Simulation summary

monoclinic BInN4Sc2 (space group Pm) / PBE0 (remark: without LO-TO splitting) / ω_max(Γ): 1123 cm-1